DFT results

According to HSE, Al2GeS [I-42d] ((110) in-plane biaxial strain of -1%) has a lattice strain Δd/d0 of the (110) planes of 0.600 %.